{"formula": "Ca2HgGe", "sg": "Fm-3m", "case": "(211)-oriented surface", "xc": "r²SCAN", "surface energy per unit area [J m-2]": 0.77}
{"formula": "Sn16O31S", "sg": "Fmm2", "case": "(011)-oriented surface", "xc": "r²SCAN", "surface energy per unit area [J m-2]": 1.25}